Computed values

HSE06 + spin-orbit coupling gives InGaAs (25% In)/InAlP (56.25% In) (substrate: In0.5625Al0.4375P(001)) a ΔEc (second layer relative to the first layer) of 0.494 eV, a ΔEv (first layer relative to the second layer) of 0.775 eV, a theoretical energy gap of the first layer of 0.917 eV and a theoretical energy gap of the second layer of 2.19 eV.